First-principles data

1. As6Mo2NbTa (space group Cm): PBEsol unit cell volume 355.1 Å³, number of formula units Z 2
2. RuTiAl (space group I4mm): PBEsol unit cell volume (Z = 2) 86.68 Å³
3. Pb2Pd (space group I4/mcm): r2SCAN unit cell volume 283.6 Å³, number of formula units Z 4
4. Sc3InB4 (space group Pmmm): r2SCAN unit cell volume 103.1 Å³, number of atoms in the cell 8, volume per atom 12.89 Å³
5. Li3Sb (space group Pm-3n): vdW-DF3-opt1 unit cell volume 140.2 Å³, number of atoms in the cell 8
6. CdZnGeS4 (space group I-4): PBEsol unit cell volume 302.5 Å³, number of atoms in the cell 14
7. C23H28N2O5 (space group C2): r²SCAN+rVV10 unit cell volume (116 atoms) 1027 Å³, volume per atom 8.850 Å³
8. Tc2OsC (space group P-3m1): r2SCAN unit cell volume (8 atoms) 95.60 Å³, volume per atom 11.95 Å³
9. Se3W (space group Pm-3m): PBEsol unit cell volume 116.9 Å³, number of formula units Z 1
10. CaLa2TiO6 (space group P21/c): r²SCAN+rVV10 unit cell volume 269.0 Å³, number of atoms in the cell 20, volume per atom 13.45 Å³
11. CuGaNiTi (space group P4mm): MACE-MPA-0 (machine-learned potential) unit cell volume 53.98 Å³, number of formula units Z 1
12. Cu2GaPt (space group P2_1/m): r2SCAN unit cell volume 106.2 Å³, number of formula units Z 2, volume per atom 13.28 Å³